Calculated properties

Within r2SCAN meta-GGA, Fe7Ni5 in P4/mmm is found to have a density of 8.37 g/cm³, an energy above competing phases of 25 meV/atom, a cohesive energy of 4.73 eV/atom and a states at Fermi level of 0.70 per eV per atom. Within r2SCAN+rVV10, amorphous As16S84 (remark: a learned potential made the glass) is found to have a density of 2.366 g/cm³, a Young's modulus of 9.439 GPa, a mean coordination of 2.160, a mean bond length of 2.155 Å and a formation energy of 0.026 eV/atom.